DFT (r2SCAN) gives CaScCu₂Si₂ (space group P3̄m1) a ħω_p of 3.61 eV, an rms electron group velocity at E_F of 4.23 ×10⁵ m/s, a figure of merit ρ_0λ of 18.8 ×10⁻¹⁶ Ω m², a min. plasma freq. of 3.02 eV, a largest intraband plasma frequency of 3.87 eV and a ρλ product along the best axis of 17.5 ×10⁻¹⁶ Ω m².
DFT (r2SCAN) gives HfNbO₄ (space group P2₁2₁2) (remark: the magnetic order is undecided) a highest magnetic moment on any atom of 0.49 μ_B, a saturation magnetic polarisation J_s of 0.16 T, a Fermi-level spin polarization magnitude of 100 % and an energy gain of the FM state over the most stable alternative spin configuration of 2 meV per magnetic atom.